Simulation summary

compound; space group; case; theory; binding energy from the Fermi level [eV]; binding energy shift [eV]; initial state part of the shift [eV]; screening part of the shift [eV]
cubic Ti3VN4; No. 221; inner-shell 2p electrons of V atoms, reference: vanadium, in space group 229; r2SCAN; 512.89; 0.79; 0.60; 0.19